Compound, Space group, Theory, Result
Cd3Hg2STe4, R3m, r²SCANh+SOC, unit cell volume (hexagonal axes) 986.5 Å³; number of formula units Z 3
Sr6Cr9O2S22, R-3, r²SCAN, "unit cell volume (hexagonal axes, 117 atoms) 2420 Å³"
PtSbSe, Pmn21, LDA, unit cell volume 131.9 Å³; number of formula units Z 2
orthorhombic perovskite SrZrO3, Pnma, PBE0, unit cell volume 276.0 Å³; number of formula units Z 4; volume per atom 13.80 Å³
In4SbBi3, P-43m, r²SCAN, cell volume 301.5 Å³; number of formula units Z 1
TiC, P63mc, LDA, volume of the conventional unit cell (Z = 4) 89.99 Å³
ZrCuAl, Imma, HSE06, unit cell volume 196.9 Å³; number of atoms in the cell 12; volume per atom 16.41 Å³
BaSrTi2O6, P4/mmm, r²SCAN+rVV10, cell volume V (10 atoms) 122.3 Å³